Simulation summary

rhombohedral CuIr4 (space group R-3m, no. 166) by r2SCAN, intrinsic part, bands filled at 300 K → spin Hall conductivity (r2SCAN) 824 ħ/e S/cm, r2SCAN spin Hall conductivity with spin polarization parallel to the spin current 170 ħ/e S/cm